Computed values

crystal; case; theory; power conversion efficiency under 405 nm laser illumination [%]; Voc under 405 nm laser irradiation [V]; short-circuit current per unit incident power under 405 nm laser illumination [mA/W]; PV cell fill factor under monochromatic laser light at 405 nm [%]
crocoite (CrPbO4); light: 405, lifetime: 1, gap: HSE06, bands: semilocal; a photovoltaic cell's simulation (drift-diffusion, with HSE06's gap and AMSET on r2SCAN's bands); 57.6; 2.19; 305; 86